trigonal cesium niobium sulfide Cs4Nb20S41 (space group P3m1); r2SCAN+rVV10; conventional cell volume: 1506 Å³; number of atoms in the cell: 65; volume per atom: 23.17 Å³
tetragonal intermetallic Pt5Au (space group P4/mmm); LAK; conventional cell volume: 99.35 Å³; number of atoms in the cell: 6
monoclinic sodium protactinium hafnium selenide Na3PaHf2Se6 (space group C2/m); r²SCAN; conventional cell volume (Z = 2): 560.9 Å³; volume per atom: 23.37 Å³
monoclinic lanthanum tin oxide La4SnO8 (space group C2/m); r2SCAN+U+rVV10; conventional cell volume (26 atoms): 440.2 Å³; volume per atom: 16.93 Å³
WPd4 (space group I4/m); GGA-PBEsol; conventional cell volume: 145.2 Å³; number of formula units Z: 2; volume per atom: 14.52 Å³
rutile IrO2; GGA-PBEsol; conventional cell volume (Z = 2): 63.65 Å³; volume per atom: 10.61 Å³
TiOsAl2 (space group F-43m); r²SCAN; conventional cell volume (Z = 4): 229.6 Å³
PbSnO3 (space group P4mm); GGA-PBEsol; conventional cell volume: 68.73 Å³; number of formula units Z: 1; volume per atom: 13.75 Å³